Q: What does r2SCAN meta-GGA give for Ga2In5Mg2 in P-1?
A: The ω_p is 6.84 eV, the Fermi velocity v_F (rms) is 10.3 ×10⁵ m/s, the resistivity–mean free path product (ρλ) is 11.5 ×10⁻¹⁶ Ω m², the ω_p,min is 6.11 eV, the maximum plasma energy ħω_p is 7.41 eV and the ρλ along the most favorable axis is 10.1 ×10⁻¹⁶ Ω m².